| compound | space group | method | remark | result |
|---|---|---|---|---|
| MgHg2S3 | Imm2 | HSE06 | - | volume of the unit cell 297.4 Å³; number of atoms in the cell 12 |
| Nb$_{4}$Ta$_{3}$N$_{8}$ | P$\bar{6}$m2 | r2SCAN | - | volume of the unit cell 160.7 Å³; number of atoms in the cell 15 |
| Bi$_{2}$SrO$_{6}$ | P$\bar{3}$1m | r2SCAN | - | volume of the unit cell 145.0 Å³; number of formula units Z 1 |
| WAg$_{2}$Br$_{6}$ | R$\bar{3}$ | r2SCAN+rVV10 | - | volume of the unit cell (hexagonal axes, Z = 3) 721.1 Å³ |
| In5Al3N8 | Cm | PBEsol | - | volume of the unit cell 429.0 Å³; number of formula units Z 2; volume per atom 13.41 Å³ |
| Al$_{3}$NiLa$_{3}$Ge$_{2}$ | P$\bar{6}$2m | MACE-MPA-0 (machine-learned potential) | - | volume of the unit cell 199.2 Å³; number of formula units Z 1 |
| HgPd$_{6}$Fe | P4/mmm | r2SCAN | - | volume of the unit cell 122.8 Å³; number of formula units Z 1 |
| Li4Fe3F12 | P312 | r2SCAN+U | - | volume of the unit cell (19 atoms) 195.5 Å³ |
| AuLi | R$\bar{3}$m | PBE | - | volume of the unit cell (hexagonal axes) 97.41 Å³; number of formula units Z 3 |
| ordered Ga$_{0.5}$Al$_{0.5}$As | P3m1 | GFN1-xTB (tight binding) | - | volume of the unit cell (4 atoms) 91.22 Å³ |
| InAlAs2 | P4/mmm | WC | - | volume of the unit cell 82.31 Å³; number of formula units Z 1 |
| SnRhIrMn | Pmmm | LDA | not the ground state | volume of the unit cell (Z = 1) 58.99 Å³ |